crystal & symmetry & theory & result \\
\hline
Ti2AlC MAX phase & P6_3/mmc & SevenNet-l3i5 (machine-learned potential) & unit cell volume 111.9 Å³; number of atoms in the cell 8 \\
ZrMoPt4 & Pmmm & r²SCAN & cell volume (Z = 1) 96.15 Å³ \\
Sc2HfSe4 & Cmmm & GGA-PBEsol & unit cell volume (14 atoms) 301.7 Å³ \\
tetragonal KAlTe2 & I4/mcm & HSE06+D3 & unit-cell volume (Z = 4) 474.2 Å³ \\
Si-XII & - & PET-OMAD-S (machine-learned potential) & volume of the unit cell (hexagonal axes) 423.1 Å³; number of atoms in the cell 24 \\
tetragonal Pd5Sn7 & I4mm & r²SCAN & unit cell volume 505.9 Å³; number of atoms in the cell 24 \\
monoclinic Cu3Ag & P2_1/m & r²SCAN & unit cell volume (Z = 2) 103.8 Å³; volume per atom 12.98 Å³ \\
monoclinic Sn2Sb2SeTe4 & Cm & GGA-PBEsol & unit cell volume (18 atoms) 566.2 Å³; volume per atom 31.46 Å³ \\